First-principles data

Crystal, Symmetry, System, Theory, Remark, Hole mass (harmonic mean over directions) [m_e]
Zn2HgS3, I212121, -, r²SCAN, doubtful, 0.409
pyrite N2Pt, -, +0.5% [001] uniaxial strain, r²SCAN, doubtful, 0.262
PbHg2ZnTe4, I-4, -, r²SCAN, -, 0.689
hexagonal GeSeSnTe, P63mc, -, vdW-DF, -, 0.482
hexagonal CaO3Pd, P63mc, -, MGGAC, -, 2.094
BeCdSn2P4, I-4, -, LMBJ, -, 0.267
Ba2CaTe3, P-3m1, -, OFR2, -, 0.415
monoclinic GeMgN2O8, C2/m, -, r²SCAN, -, 1.871
β-CCuNS, P63mc, -, WC, -, 0.693
orthorhombic O2PbSr, Pmc21, -, AK13, doubtful, 0.489
monoclinic HgK2Te2, C2/m, -, r2SCAN+D3(BJ)-ATM, doubtful: it relaxed to a cell whose proportions differ from the given one's by over 8%, 1.647
tetragonal AlMgNS, P4/mmm, -, WC, doubtful: the gap is so narrow that the bands may be inverted, 0.180